Computed values

1. TiRhAuZn [P4mm]: r²SCAN theoretical band gap with SOC 0.00 eV
2. AgIn$_{2}$Sn [P$\bar{3}$m1]: r²SCAN theoretical band gap with SOC 0.00 eV
3. Ge$_{2}$Sb$_{2}$S$_{5}$ [P$\bar{3}$m1]: HSE06 theoretical band gap with SOC 0.06 eV
4. MgGe$_{x}$Si$_{1-x}$As$_{2}$ (x = 0.25) [I$\bar{4}$2d], randomly mixed alloy: HSE06 theoretical band gap with SOC 1.79 eV
5. alpha-tungsten carbide: r²SCAN theoretical band gap with SOC 0.00 eV; vs experiment: band gap 0 eV (a metal, no gap)
6. Ca$_{2}$Ir$_{3}$PdGa$_{4}$ [P$\bar{4}$m2]: r²SCAN theoretical band gap with SOC 0.00 eV
7. CaMg$_{3}$Pt [P2$_{1}$/m]: r²SCAN theoretical band gap with SOC 0.00 eV
8. K4Ba4Bi4HfSn3O24 [I4mm]: HSE06 theoretical band gap with SOC 0.80 eV